DFT results

With HSE06, we obtain for tetragonal Ni2CuGa (space group #123) a unit cell volume (Z = 1) of 45.88 Å³.
Calculations on cubic Sr2ZrSnO6 (space group #225) with PBEsol yield a unit cell volume of 550.0 Å³ and a number of atoms in the cell of 40.
With r2SCAN+rVV10, we obtain for trigonal GaTaW8Se3S15 (space group #164) a unit cell volume (56 atoms) of 1090 Å³ and a volume per atom of 19.47 Å³.
Calculations on tetragonal Ba4PBiO (space group #107) with PBEsol yield a unit cell volume (Z = 2) of 472.7 Å³ and a volume per atom of 33.77 Å³.